DFT results

Task: estimate the PBE+D3(BJ) result for the (11-20) face of ordered Mg0.5Zn0.5O (space group P3m1) (6.6 Å film) (remark: doubtful: it includes the strain energy of another functional's geometry).
Answer: surface energy σ 1.37 J m⁻²